Computed values

InAuZr (No. 216)
functional: r²SCAN
unit cell volume (Z = 4): 270.5 Å³

CoAuTe$_{2}$ (No. 194)
functional: GGA-PBEsol
conventional cell volume (Z = 2): 186.7 Å³

CuNiPTe$_{2}$ (No. 36)
functional: MACE-MPA-0 (machine-learned potential)
unit-cell volume (Z = 4): 406.2 Å³

rock-salt ZnO (Fm-3m)
functional: r²SCAN
unit cell volume (8 atoms): 78.32 Å³
volume per atom: 9.790 Å³

Cu$_{3}$NiYLu$_{5}$ (No. 99)
functional: r²SCAN
cell volume: 211.4 Å³
number of atoms in the cell: 10

Zr$_{3}$N$_{2}$ (No. 71)
functional: GGA-PBEsol
volume of the unit cell: 143.1 Å³
number of atoms in the cell: 10
volume per atom: 14.31 Å³

SnSi$_{5}$ (No. 156)
functional: GGA-PBE
volume of the conventional unit cell (Z = 1): 136.5 Å³

C$_{14}$H$_{10}$Co$_{2}$O$_{10}$ (No. 2)
functional: r²SCAN+rVV10
volume of the unit cell: 835.2 Å³
number of formula units Z: 2

Al$_{2}$Au$_{2}$Mg$_{2}$Sr (No. 166)
functional: HSE
volume of the unit cell (hexagonal axes, Z = 3): 473.7 Å³

PbCsCO$_{3}$F (No. 187)
functional: vdW-DF2
unit cell volume: 135.6 Å³
number of formula units Z: 1

LiGeP (P3m1)
functional: PET-OMat-S+D3(BJ) (machine-learned potential)
conventional cell volume: 53.44 Å³
number of atoms in the cell: 3

ULi$_{4}$O$_{5}$ (No. 87)
functional: r²SCAN+rVV10
cell volume V (20 atoms): 196.0 Å³
volume per atom: 9.800 Å³

FeSc2Te2 (I-42d)
functional: r²SCAN
unit cell volume (20 atoms): 438.2 Å³
volume per atom: 21.91 Å³

AlGa$_{2}$In$_{2}$N$_{5}$ (No. 160)
functional: PET-OMat-S (machine-learned potential)
conventional cell volume (hexagonal axes): 396.3 Å³
number of formula units Z: 3

Ho$_{3}$AsS$_{6}$ (No. 146)
functional: r²SCAN+rVV10
unit cell volume (hexagonal axes): 705.6 Å³
number of formula units Z: 3
volume per atom: 23.52 Å³

NbW (Fd-3m)
functional: DFT-LDA
volume of the unit cell: 259.8 Å³
number of atoms in the cell: 16